## β-Zr2N2S
r2SCAN meta-GGA results
band gap's slope at 300 K: -0.05 meV/K
band gap's zero point shift: -103 meV
band gap's shift at 300 K: -105 meV
band gap's change from 0 to 300 K: -2 meV
mean electronic permittivity: 8.60

## Ag2GaAlO4 in P-3m1, trigonal
r2SCAN meta-GGA results
band gap's slope at 300 K: -0.30 meV/K
band gap's zero point shift: -242 meV
band gap's shift at 300 K: -290 meV
band gap's change from 0 to 300 K: -48 meV
mean electronic permittivity: 5.40